Calculated properties

Hg1 Na4 P2 (#166); HSE06+D3; magnetization M: 0.00 μB/atom
Ge2 Sc2 Te5 (#166); r2SCAN+rVV10; magnetization M: 0.00 μB/atom
Ca2 O3 V1 (#71), +0.8% strain applied along the [010] axis; r2SCAN meta-GGA; magnetization M: 0.00 μB/atom
Li3 O8 V5 (#166); HSE06 hybrid DFT; magnetization M: 0.12 μB/atom
Co1 P2 Zr2 (#194); r2SCAN meta-GGA; magnetization M: 0.00 μB/atom
PuI$_3$ (plutonium triiodide) (#176); DFT (PBEsol); magnetization M: 1.25 μB/atom
Cu1 La1 Mn2 O9 Sr3 (#8); r2SCAN+U (remark: the magnetic order is undecided); magnetization M: 0.47 μB/atom
Hf3 K2 Se6 (#12); r2SCAN meta-GGA; magnetization M: 0.00 μB/atom